DFT results

crystal; symmetry; theory; computed band gap [eV]; experiment
NH₄GaF₄; I4/mcm; HSE06; 7.85; -
CaF₂; Pnma; HSE06; 9.80; CaF2 (fluorite, Fm-3m): band gap 12.11 eV (298 K)
C₂₄H₂₆Cl₂N₄O₁₂; P2/c; HSE06; 3.67; -
Y6AsSe5; C2/m; r2SCAN; 0.00; -